TaV2MoCN3 (P3m1) was studied in SevenNet-l3i5 (machine-learned potential), where its unit-cell volume (8 atoms) equals 79.27 Å³.

BaGa₂Sn₆ (P4/mmm) was studied in r2SCAN meta-GGA, where its unit-cell volume equals 244.8 Å³ and its number of atoms in the cell equals 9.

Within DFT-LDA, AlBN₂ (Pmn2₁) is found to have a unit-cell volume (8 atoms) of 62.77 Å³ and a volume per atom of 7.846 Å³.

Within r2SCAN+rVV10, Lu₆Bi₉MgTe₂₄ (R3m) is found to have a unit-cell volume (hexagonal axes, Z = 3) of 4076 Å³.

Ba₂Y₂Ag₂S₂TeSe₃ (Cm) was studied in r2SCAN meta-GGA, where its unit-cell volume equals 646.8 Å³, its number of atoms in the cell equals 24 and its volume per atom equals 26.95 Å³.

Ba3Zn2AlSi3 (P-62m) was studied in r2SCAN meta-GGA, where its unit-cell volume equals 245.1 Å³, its number of atoms in the cell equals 9 and its volume per atom equals 27.23 Å³.

Within rVV10, SnWSe₂Te₂ (P3m1) is found to have a unit-cell volume (Z = 1) of 162.1 Å³ and a volume per atom of 27.01 Å³.

zinc(II) hydroxide (Zn(OH)₂) (Cmc2₁) was studied in r2SCAN+D4, where its unit-cell volume (Z = 4) equals 163.2 Å³.

W18O49 (P2/m) was studied in PBE0, where its unit-cell volume (67 atoms) equals 875.0 Å³.

Within r2SCAN meta-GGA, TaSi4CGe4 (R3m) is found to have a unit-cell volume (hexagonal axes) of 585.7 Å³, a number of atoms in the cell of 30 and a volume per atom of 19.52 Å³.

Within r2SCAN+rVV10, Na₄CdP₂ (R3̄m) is found to have a unit-cell volume (hexagonal axes) of 544.7 Å³ and a number of formula units Z of 3.

Within PBE+D3(BJ), Al₃B₅As₈ (P3m1) is found to have a unit-cell volume (Z = 1) of 262.6 Å³.

Within r2SCAN+D3(BJ), CH₂N₄ (P1) is found to have a unit-cell volume (Z = 1) of 69.93 Å³.

Within MACE-MPA-0 (machine-learned potential), SiGe₂ (Imm2) is found to have a unit-cell volume (12 atoms) of 266.4 Å³.

iodine dioxide (IO₂) (C2) was studied in r2SCAN+rVV10, where its unit-cell volume (12 atoms) equals 225.4 Å³.

Within PET-OMat-S (machine-learned potential), C₄Si (R3̄m) is found to have a unit-cell volume (hexagonal axes) of 229.4 Å³ and a number of formula units Z of 6.